Task: estimate the rev-vdW-DF2 result for WNbTa2Se8 in Pmm2, #25 ((010) plane strained biaxially by +4.5%, remaining dimensions unchanged).
Answer: density of states within about 0.4 eV of the Fermi energy 0.630 states/eV per atom, strain energy Es 50.51 meV per atom and mean in-plane stress σ∥ (positive = tensile) 7.710 GPa

Q: What does DFT-r2SCAN give for GdTl2NaF6 in I4/m, #87?
A: The zz component of the Na electric-field-gradient tensor in its principal axis system is 0.081 ×10²¹ V/m², the electric field gradient asymmetry η at the sodium nucleus is 0.00, the Na NQCC (absolute value) is 0.204 MHz, the highest pure quadrupole resonance frequency of sodium is 0.102 MHz, the zz component of the Tl electric-field-gradient tensor in its principal axis system is -5.87 ×10²¹ V/m² and the electric field gradient asymmetry η at the thallium nucleus is 0.00.